Calculated properties

FeB-type TiSi (Pnma) / LDA / unit cell volume 113.2 Å³ / number of formula units Z 4
ZrRuIr₆ (P4/mmm, No. 123) / OFR2 / unit cell volume 117.6 Å³ / number of atoms in the cell 8 / volume per atom 14.71 Å³
Ta₂Nb₄C₃ (P3̄m1, No. 164) / PET-OMat-S (machine-learned potential) / unit cell volume (9 atoms) 127.6 Å³
β-YF₃ / PBE+D3 / unit cell volume (16 atoms) 197.0 Å³ / volume per atom 12.31 Å³
Ti4C3Sb (P63/mmc) / r²SCAN / unit cell volume (Z = 2) 198.9 Å³
TiNbMo₂ (Fm3̄m, No. 225) / PBEsol / unit cell volume (Z = 4) 252.0 Å³ / volume per atom 15.75 Å³
Mn₂FeC₆As₆ (P3̄1m, No. 162) / HSE06 / unit cell volume 324.6 Å³ / number of formula units Z 1 / volume per atom 21.64 Å³
C₂₀H₈S₂ (P2₁/c, No. 14) / r²SCAN+D3(BJ)-ATM / unit cell volume (60 atoms) 638.2 Å³
NiTeO (P4/nmm, No. 129) / OFR2 / unit cell volume (Z = 2) 105.1 Å³
RbNaSeO₃ (P6₃mc, No. 186) / r²SCAN+rVV10 / unit cell volume 197.8 Å³ / number of formula units Z 2
Ba₂Si₃O₈ (P2₁/c, No. 14) / rigid-ion Morse (force field) / unit cell volume 843.3 Å³ / number of atoms in the cell 52
stannite-type Cu₂ZnGeTe₄ / HISS / unit cell volume (16 atoms) 434.0 Å³
SrRhP (P6₃/mmc, No. 194) / r²SCAN+rVV10 / unit cell volume 127.3 Å³ / number of atoms in the cell 6
Pt₄Al₅Ge (Cmmm, No. 65) / rMS-RPBEl / unit cell volume (Z = 2) 303.8 Å³ / volume per atom 15.19 Å³
KH4ClF4 (I41/a) / r²SCAN+rVV10 / unit cell volume 598.0 Å³ / number of atoms in the cell 40
V₂WGe₂ (P4/mbm, No. 127) / SOGGA / unit cell volume (10 atoms) 139.7 Å³
Ga₂O₃ (Pbca, No. 61) / PET-OMat-S (machine-learned potential) / unit cell volume (40 atoms) 399.1 Å³ / volume per atom 9.979 Å³
Ti₃Sn₂S₅Se₅ (P3m1, No. 156) / r²SCAN+D3(BJ) / unit cell volume 333.2 Å³ / number of formula units Z 1 / volume per atom 22.22 Å³
Ba₃Cd₂Sb₄ (C2/m, No. 12) / PBE / unit cell volume (Z = 2) 649.1 Å³ / volume per atom 36.06 Å³
BaZrP₂ (P4/nmm, No. 129) / r²SCAN / unit cell volume (Z = 2) 230.6 Å³
CsLiS (P4/nmm) / r²SCAN+D3(BJ) / unit cell volume 153.0 Å³ / number of formula units Z 2
Sc₅Ag₄In (P4/mmm, No. 123) / r²SCAN / unit cell volume 204.3 Å³ / number of formula units Z 1 / volume per atom 20.43 Å³
Ti₂CdBr₄ (C2/m, No. 12) / rev-vdW-DF2 / unit cell volume (14 atoms) 394.1 Å³
PdAu₂ (Fmmm, No. 69) / EAM (force field) / unit cell volume (12 atoms) 194.5 Å³